{"compound": "Ni1 Pt2 Zn1", "space_group": "#65", "method": "r2SCAN meta-GGA", "conventional cell volume [Å³]": 108.7, "number of atoms in the cell": 8, "volume per atom [Å³]": 13.59}
{"compound": "Ba1 I1 Si1", "space_group": "#88", "method": "r2SCAN meta-GGA", "cell volume V [Å³]": 1924, "number of formula units Z": 16, "volume per atom [Å³]": 40.08}
{"compound": "Bi1 Dy2 Pt2 Sb1", "space_group": "#115", "method": "DFT (PBEsol)", "unit-cell volume (6 atoms) [Å³]": 143.8}
{"compound": "Li2B4O7 (LB4)", "space_group": "#44", "method": "r2SCAN meta-GGA", "unit cell volume [Å³]": 264.9, "number of formula units Z": 2, "volume per atom [Å³]": 10.19}
{"compound": "Ge1 In6 N8 Zn1", "space_group": "#156", "method": "DFT (PBE)", "unit cell volume (16 atoms) [Å³]": 239.7}
{"compound": "S2 Se2 Y3", "space_group": "#12", "method": "r2SCAN+rVV10", "conventional cell volume [Å³]": 360.6, "number of formula units Z": 2}
{"compound": "Ga3 In3 N1 P1 Sb4", "space_group": "#25", "method": "DFT-LDA", "unit-cell volume (Z = 1) [Å³]": 310.3, "volume per atom [Å³]": 25.86}
{"compound": "Au1 B1 Ti1", "space_group": "#164", "method": "DFT (PBEsol)", "cell volume V [Å³]": 76.29, "number of formula units Z": 2}
{"compound": "Li1 O4 Rh1 Sn1", "space_group": "#74", "method": "r2SCAN meta-GGA", "unit cell volume (28 atoms) [Å³]": 327.3}
{"compound": "In6 Zr1", "space_group": "#225", "method": "r2SCAN+D3(BJ)-ATM", "volume of the conventional unit cell (28 atoms) [Å³]": 696.0}
{"compound": "Al3 As1 Ga1 Sb3", "space_group": "#25", "method": "r2SCAN meta-GGA", "cell volume V [Å³]": 221.2, "number of atoms in the cell": 8}
{"compound": "C1 N4 Zr5", "space_group": "#63", "method": "r2SCAN meta-GGA", "unit-cell volume [Å³]": 981.6, "number of formula units Z": 8}
{"compound": "La1 O1 Se1 Tl1", "space_group": "#129", "method": "r2SCAN meta-GGA", "unit cell volume [Å³]": 197.1, "number of formula units Z": 2}
{"compound": "Cd1 Mg1 O4 Zn2", "space_group": "#121", "method": "SevenNet-l3i5 (machine-learned potential)", "cell volume V [Å³]": 214.1, "number of atoms in the cell": 16, "volume per atom [Å³]": 13.38}
{"compound": "As1 In1 P1 Pt10 Tl1", "space_group": "#25", "method": "PET-OMat-S (machine-learned potential)", "unit cell volume (14 atoms) [Å³]": 233.2}
{"compound": "As1 Sb3 Se3 Te3", "space_group": "#8", "method": "PBE+D3(BJ)", "conventional cell volume (20 atoms) [Å³]": 567.9, "volume per atom [Å³]": 28.39}